Within DFT-PBEsol, the lanthanum scandium antimonide La5ScSb6 in C2/m, No. 12 is found to have a cell volume V of 769.1 Å³ and a number of formula units Z of 2.

Within r2SCAN+D3(BJ), BaSb in P-6m2 is found to have a cell volume V (Z = 2) of 171.6 Å³.

CsRbNaScF6 in F-43m, No. 216 was studied in SevenNet-l3i5+D3(BJ) (machine-learned potential), where its cell volume V equals 674.0 Å³, its number of formula units Z equals 4 and its volume per atom equals 16.85 Å³.

Within DFT-r2SCAN, the tungsten gallium silicide WGaSi in Fdd2, No. 43 is found to have a cell volume V (24 atoms) of 342.0 Å³ and a volume per atom of 14.25 Å³.

the titanium tantalum vanadium carbide TiTa2V5C4 in P3m1, No. 156 was studied in DFT-PBE, where its cell volume V (12 atoms) equals 144.6 Å³.

Al4SbPAs2 in Pm was studied in DFT-r2SCAN, where its cell volume V equals 190.4 Å³ and its number of formula units Z equals 1.

Within DFT-HSE06, the sodium silver indium sulfide NaAgIn2S4 in P2/m, No. 10 is found to have a cell volume V (8 atoms) of 163.8 Å³ and a volume per atom of 20.47 Å³.

the rubidium vanadium bromide Rb3V2Br9 in P63/mmc, No. 194 was studied in r2SCAN+U+rVV10, where its cell volume V (Z = 2) equals 862.7 Å³.

Within r2SCAN+rVV10, NiAs-type TiAs is found to have a cell volume V (Z = 2) of 69.84 Å³.

Mg2ZnCl6 in I-42d was studied in DFT-r2SCAN, where its cell volume V equals 1000 Å³ and its number of formula units Z equals 4.

Na3Li3CoBr8 in R-3m was studied in r2SCAN+U+rVV10, where its cell volume V (hexagonal axes) equals 1069 Å³ and its number of atoms in the cell equals 45.

the indium aluminum nitride In4AlN5 in R3m, No. 160 was studied in DFT-PBEsol, where its cell volume V (hexagonal axes) equals 434.3 Å³ and its number of formula units Z equals 3.